With r²SCAN, we obtain for Sm$_3$WO$_6$(BO$_3$) in P6$_3$, #173 a u$_{rms}$ of O along c at 298 K of 0.084 Å and a root-mean-square displacement of oxygen perpendicular to the c axis at 298 K of 0.085 Å. Calculations on La3YFe4O12 in Pm with r2SCAN+U yield a u$_{rms}$(Fe) along a at 298 K of 0.063 Å, a root mean square displacement (RMSD) of Fe along the crystallographic b axis at 298 K of 0.062 Å, a u$_{rms}$ of Fe along c at 298 K of 0.064 Å, a u$_{rms}$(O) along a at 298 K of 0.079 Å, a root mean square displacement (RMSD) of O along the crystallographic b axis at 298 K of 0.081 Å and a u$_{rms}$ of O along c at 298 K of 0.082 Å. With r2SCAN+rVV10, we obtain for Rb$_2$PtAs$_2$ in Cmcm, #63 a u$_{rms}$(Rb) along a at 298 K of 0.160 Å, a root mean square displacement (RMSD) of Rb along the crystallographic b axis at 298 K of 0.160 Å, a u$_{rms}$ of Rb along c at 298 K of 0.159 Å, a u$_{rms}$(Pt) along a at 298 K of 0.185 Å, a root mean square displacement (RMSD) of Pt along the crystallographic b axis at 298 K of 0.117 Å and a u$_{rms}$ of Pt along c at 298 K of 0.114 Å. With r²SCAN, we obtain for AsPO$_5$ in P2$_1$2$_1$2$_1$, #19 a u$_{rms}$(O) along a at 298 K of 0.079 Å, a root mean square displacement (RMSD) of O along the crystallographic b axis at 298 K of 0.073 Å and a u$_{rms}$ of O along c at 298 K of 0.079 Å. Calculations on CaMg$_{30}$VO$_{32}$ in P4/mmm, #123 with r2SCAN+U yield a u$_{rms}$ of O along c at 298 K of 0.063 Å and a root-mean-square displacement of oxygen perpendicular to the c axis at 298 K of 0.063 Å. Calculations on CsCr$_5$Se$_8$ in C2/m, #12 with r²SCAN yield a u$_{rms}$(Se) along a at 298 K of 0.086 Å, a root mean square displacement (RMSD) of Se along the crystallographic b axis at 298 K of 0.082 Å and a u$_{rms}$ of Se along c at 298 K of 0.089 Å. With r²SCAN, we obtain for MgIr3Si7 in R-3c a u$_{rms}$ of Mg along c at 298 K of 0.099 Å, a root-mean-square displacement of magnesium perpendicular to the c axis at 298 K of 0.126 Å, a u$_{rms}$ of Ir along c at 298 K of 0.053 Å, a root-mean-square displacement of iridium perpendicular to the c axis at 298 K of 0.054 Å, a u$_{rms}$ of Si along c at 298 K of 0.070 Å and a root-mean-square displacement of silicon perpendicular to the c axis at 298 K of 0.070 Å. Calculations on Nb$_4$SiSe$_8$ in R3m, #160 with r²SCAN yield a u$_{rms}$ of Nb along c at 298 K of 0.078 Å, a root-mean-square displacement of niobium perpendicular to the c axis at 298 K of 0.075 Å, a u$_{rms}$ of Si along c at 298 K of 0.080 Å, a root-mean-square displacement of silicon perpendicular to the c axis at 298 K of 0.079 Å, a u$_{rms}$ of Se along c at 298 K of 0.083 Å and a root-mean-square displacement of selenium perpendicular to the c axis at 298 K of 0.084 Å.